Computed values

cubic Laves phase Mg₂Th by r2SCAN meta-GGA -> distance between nearest magnesium atoms 3.03 Å, closest Th–Mg contact distance 3.55 Å
OsMnCuO₆ in P3̄1c, no. 163 by r²SCAN+U -> closest Mn–O contact distance 1.90 Å, closest Os–O contact distance 1.91 Å, closest Cu–O contact distance 2.08 Å
Y₄GeBiTe₂ in P2/m, no. 10 by r²SCAN+rVV10 -> closest Y–Ge contact distance 2.89 Å, closest Y–Bi contact distance 3.05 Å, closest Y–Te contact distance 3.08 Å
ordered Ba₀.₆₂₅Sr₀.₁₂₅Ca₀.₂₅ in Pmc2₁, no. 26 by r2SCAN meta-GGA -> distance between nearest barium atoms 4.29 Å, closest Ba–Ca contact distance 4.29 Å, closest Sr–Ca contact distance 4.29 Å
InSeS in P2₁/c, no. 14 by r²SCAN+rVV10 -> distance between nearest selenium atoms 2.38 Å, closest In–S contact distance 2.49 Å
Y3Ir5B2 in P4/mbm by r2SCAN meta-GGA -> closest Ir–B contact distance 2.23 Å, closest Y–B contact distance 2.87 Å, closest Y–Ir contact distance 2.90 Å
Ni₄Ca₃Si₂ in C2/m, no. 12 by r2SCAN meta-GGA -> closest Ni–Si contact distance 2.30 Å, closest Ca–Ni contact distance 2.90 Å
Na2MgSe2 in Ibam by r²SCAN+rVV10 -> closest Mg–Se contact distance 2.56 Å, closest Na–Se contact distance 2.86 Å
LiSn2Br6 in Pnnm by r²SCAN+rVV10 -> closest Li–Br contact distance 2.75 Å, closest Sn–Br contact distance 2.82 Å
Ti6Ir2N in C2/m by r2SCAN meta-GGA -> closest Ti–N contact distance 2.05 Å, closest Ti–Ir contact distance 2.48 Å
CoNa₂Cl₆ in P2₁/c, no. 14 by r²SCAN+U -> closest Co–Cl contact distance 2.26 Å, closest Na–Cl contact distance 2.81 Å
Ba4GeAs4 in P-43n by r²SCAN+rVV10 -> closest Ge–As contact distance 2.47 Å, closest Ba–Ge contact distance 3.32 Å
V₄MnS₈ in F4̄3m, no. 216 by r2SCAN meta-GGA -> closest Mn–S contact distance 2.33 Å, closest V–S contact distance 2.33 Å
TcRb₂I₄Br₂ in C2/m, no. 12 by r²SCAN+rVV10 -> closest Tc–Br contact distance 2.52 Å, closest Tc–I contact distance 2.74 Å, closest Rb–Br contact distance 3.56 Å
Np₃TlRb₃S₈ in R3̄m, no. 166 by r²SCAN+rVV10 -> closest Np–S contact distance 2.69 Å, closest Tl–S contact distance 3.01 Å, closest Rb–S contact distance 3.28 Å
Sn₃Hf₅Ge in P6₃/mcm, no. 193 by r2SCAN meta-GGA -> closest Hf–Ge contact distance 2.70 Å, distance between nearest hafnium atoms 2.91 Å, closest Hf–Sn contact distance 2.94 Å
V₂MnTl₃F₉ in P3̄m1, no. 164 by r²SCAN+U -> closest V–F contact distance 2.09 Å, closest Mn–F contact distance 2.12 Å, closest Tl–F contact distance 2.97 Å
Zn₃Au₂Ba₃ in Cmcm, no. 63 by r2SCAN meta-GGA -> distance between nearest zinc atoms 2.60 Å, closest Au–Zn contact distance 2.69 Å, closest Ba–Zn contact distance 3.35 Å, closest Ba–Au contact distance 3.40 Å
Ta₅LaK₂O₁₅ in P4/mbm, no. 127 by r2SCAN meta-GGA -> closest Ta–O contact distance 1.90 Å, closest La–O contact distance 2.64 Å, closest K–O contact distance 2.83 Å
TlNpO₅P in C2/c, no. 15 by r²SCAN+U -> closest P–O contact distance 1.54 Å, closest Np–O contact distance 2.10 Å, closest Tl–O contact distance 2.58 Å
AuBa₆N₃ in P2₁/m, no. 11 by r²SCAN+rVV10 -> closest Ba–N contact distance 2.55 Å, closest Ba–Au contact distance 3.35 Å
PdTe₂ in Pa3̄, no. 205 by r2SCAN meta-GGA -> closest Pd–Te contact distance 2.76 Å
Mo₂CaBa₃O₉ in C2, no. 5 by r²SCAN+U -> closest Mo–O contact distance 1.87 Å, closest Ca–O contact distance 2.24 Å, closest Ba–O contact distance 2.81 Å
Mg7Ga in P-6m2 by r2SCAN meta-GGA -> distance between nearest magnesium atoms 3.08 Å, closest Mg–Ga contact distance 3.10 Å